Computed values

Crystal; Space group; Method; Result
MoOCl4; P-1, no. 2; r2SCAN+rVV10; "Mo–O nearest-neighbor distance 1.65 angstrom; Mo–Cl nearest-neighbor distance 2.27 angstrom"
Ag2Hg7P8I6; C2/m, no. 12; r2SCAN+rVV10; "closest P–P contact distance 2.16 angstrom; Hg–P nearest-neighbor distance 2.44 angstrom; Ag–P nearest-neighbor distance 2.67 angstrom; Ag–I nearest-neighbor distance 2.98 angstrom"